DFT results

- MgAg3 (P6_3/mmc), at the lattice parameters of PdAg3: DFT-PBEsol DOS near E_F (about ±0.2 eV) 0.256 states/eV per atom
- Y12Cu6In (Im-3): DFT-r2SCAN average Bader volume per Y atom 20.9 Å3, average Bader volume per Cu atom 28.1 Å3, average Bader volume per In atom 49.5 Å3
- BN, interstitial F diffusion, zinc-blende, q = -1: DFT-r2SCAN (remark: r2SCAN's barrier changed by -0.42 eV from the smaller supercell to the larger, so it may not be converged in the cell's size; this method missed its lab check) migration barrier in all three dimensions 1.20 eV
- a-Ta0.73La0.27Ox: r²SCAN+rVV10 (remark: a learned potential made the glass) harmonic specific heat at 100 K 0.137 J/(g K), harmonic specific heat at 150 K 0.195 J/(g K), harmonic specific heat at 200 K 0.239 J/(g K), harmonic specific heat at 250 K 0.272 J/(g K), harmonic specific heat at 300 K 0.297 J/(g K), harmonic specific heat at 400 K 0.330 J/(g K)
- Mn2FeSi (F-43m), double counting: fixed, kelvin: 600: r²SCAN+DMFT at 600 K with a fixed double counting percentage of magnetic-ion-derived states at the poorer edge of the DMFT gap E_g, reported as 0 if E_g is zero or set by a wide band 0.00 %
- InAlPSb (P3m1): DFT-PBEsol bulk modulus B 57 GPa
- Ga4TeSe3 (P63mc), at 600 K: r²SCAN+rVV10 upper cut-off frequency enclosing 50% of the integrated spectral thermal conductivity κ(ω) for 100 nm grains 55 cm^-1, upper cut-off frequency enclosing 90% of the integrated spectral thermal conductivity κ(ω) for 100 nm grains 98 cm^-1
- KLuMg6Se2S6 (R-3m): DFT-HSE06 magnetization M 0.00 μ_B/atom
- C6H4CoN4O2 (P2_12_12_1): r²SCAN+rVV10 magnetization M 0.00 μ_B/atom
- WRh3 (I4/mmm), (100) surface, 9.5 Å thick film: DFT-PBEsol work function Φ 4.97 eV
- orthorhombic perovskite GdRuO3: DFT-r2SCAN elastic modulus c44 48.0 GPa, elastic modulus c55 105 GPa, elastic modulus c66 86.2 GPa
- P63/mmc Er(0001) on P63/mmc WS2(0001): r²SCAN+rVV10 closest atomic contact across the interface 2.69 Å, interfacial dipole shift -1.21 eV
- 4H-SiC, Cl–vacancy complex (Cl(C)–V(C)): DFT-r2SCAN (remark: Cl_C–v_C(+5) may not be converged) binding energy of the complex (energy cost of separating the pair) for Cl(C)^{•••} + V(C)^{••} -> (Cl(C)–V(C))^{•••••} -1.88 eV
- FeB-type LaCu: DFT-r2SCAN (remark: without LO-TO splitting) highest Γ-point phonon frequency 159 cm^-1
- LiGaAs2O7 (C2): DFT-HSE06 computed E_g^dir 5.13 eV, computed band gap in the presence of spin-orbit coupling 5.03 eV
- La2Pd2Ge (P4/mbm), (101) surface, 10.6 Å thick film: DFT-r2SCAN work function Φ 2.93 eV
- Ca2PCl (R-3m): DFT-r2SCAN atomic volume 25.4 Å^3/atom
- Sr3Sn2GeF18 (R32): G0W0+BSE binding energy of the lowest zero-momentum exciton 2.656 eV, E_opt (first bright exciton) 7.938 eV, photon energy at which the absorption coefficient reaches 10 μm⁻¹ 8.034 eV, reflectance R at λ = 589 nm 2.775 %, n(589 nm) 1.400, n(193 nm) 1.494
- Ag2GaBS4 (I-4), (101) surface: r²SCAN+rVV10 surface energy per unit area 0.52 J/m²
- ordered Hf0.25Zr0.75O2 (P1), hole carriers: HSE06 + spin-orbit coupling S (900 K, doping 1e+18 cm⁻³) 823 uV/K, S (900 K, doping 1e+19 cm⁻³) 625 uV/K, S (900 K, doping 1e+20 cm⁻³) 428 uV/K, S (900 K, doping 1e+21 cm⁻³) 240 uV/K
- La2Ni4AuSi3 (P-4m2): DFT-r2SCAN hyperbolic spectral bandwidth Δ(ħω) 0.00 eV, average interband ε₂ between 800 and 2500 nm 30
- AgAuF6 (R-3): r²SCAN shifted to the HSE06 gap refractive index at 589 nm (E ⊥ c) 2.36, refractive index n_c at 589 nm 2.54
- RbCl5 (Cm): r²SCAN+rVV10 average net Bader charge per Rb atom 0.88 e, average net Bader charge per Cl atom -0.18 e
- InB3P2As2 (P3m1): DFT-r2SCAN ρ_calc 4.658 g cm⁻³, average nearest-neighbor distance 2.085 Å, lattice parameter a 3.192 Å, lattice parameter c 14.50 Å, avg. NN distance at the In site (4 neighbors) 3.097 Å
- hexagonal Cs2NaGaF6, n-type carriers: HSE06 + spin-orbit coupling S (600 K, doping 1e+18 cm⁻³) -489 uV/K, S (600 K, doping 1e+19 cm⁻³) -293 uV/K, S (600 K, doping 1e+20 cm⁻³) -121 uV/K
- SrGe2 (Pnma), Ba substituting for Sr (9-fold site), 1 in 8: GW (G₀W₀@r²SCAN) computed maximum bandgap in the neighbourhood of the Fermi energy 0.998 eV, computed energy gap between occupied and unoccupied states 0.998 eV
- EuSn(AsO4)2 (C2/m): DFT-r2SCAN absolute value of the spin moment μ_S at the Eu site (SOC included) 6.63 μB
- NdMn2Si2 (I4/mmm): DFT-r2SCAN average Bader volume per Nd atom 19.4 Å3, average Bader volume per Mn atom 13.9 Å3, average Bader volume per Si atom 20.8 Å3
- Re0.75Ti0.25 (P6_3/mmc), random mixed crystal: DFT-r2SCAN (remark: The cell didn't keep the structure that is given, since the atoms of one kind of site moved 0.42 Å together, its atoms lie 0.39 Å (rms) from their sites and it was strained by 11%, so its values are those of a distorted form) formation energy from the elements -0.19 eV atom⁻¹
- ZnNi4O8 (R-3m): r²SCAN+U electron density-of-states effective mass 2.1 m₀, effective density of states for electrons at T = 300 K 7.8e+19 cm^-3, energy separation to the next conduction band of the same spin 0.00 eV, hole effective mass 1.1 m₀, hole density-of-states effective mass 2.3 m₀, effective density of states in the valence band at 300 K 8.9e+19 cm^-3
- Ca3PBr3 (Pm-3m), -1% uniaxial strain parallel to [001]: DFT-HSE06 computed energy gap 2.47 eV
- hexagonal La (0001)/orthorhombic CoB (110) stack: r²SCAN+rVV10 interface separation energy 4.18 J/m², closest atomic contact across the interface 2.73 Å, ΔΦ (La relative to CoB) -1.91 eV